DFT results

compound  symmetry  functional  result
AlB3N2As2  Cmm2  PET-MAD-S 1.6 (machine-learned potential)  cell volume 168.0 Å³; number of formula units Z 2
Pt2Mo-type VNi2  Immm  r²SCAN+rVV10  volume of the conventional unit cell (6 atoms) 66.01 Å³; volume per atom 11.00 Å³
PbAuF5  C2/c  r²SCAN+rVV10  volume of the conventional unit cell (28 atoms) 465.1 Å³; volume per atom 16.61 Å³
mercurous chloride  Pm-3m  PBEsol+D3(BJ)  unit cell volume (2 atoms) 42.65 Å³
LaYSi2  Amm2  HISS+SOC  volume of the conventional unit cell 378.9 Å³; number of formula units Z 4; volume per atom 23.68 Å³
Ca3MgMnO6  R-3c  r²SCAN+U  unit cell volume (hexagonal axes, Z = 6) 759.0 Å³
trinickel aluminide  Fm-3m  EAM (force field)  unit cell volume 170.3 Å³; number of formula units Z 4
Ta7W  C2/m  GGA-PBEsol  unit cell volume (Z = 2) 278.2 Å³; volume per atom 17.39 Å³
Pr2TiAlO6  R-3  GGA-PBE  unit-cell volume (hexagonal axes) 345.2 Å³; number of formula units Z 3
ordered Mg0.5Zn0.5O  R-3m  r²SCAN  conventional cell volume (hexagonal axes, 12 atoms) 114.0 Å³
Ba2BiTaO6  Pmm2  GGA-PBEsol  unit cell volume 174.4 Å³; number of atoms in the cell 10; volume per atom 17.44 Å³
Cs2BeAlTiO4(AsO4)  Pc  HSE06  cell volume V (Z = 2) 474.0 Å³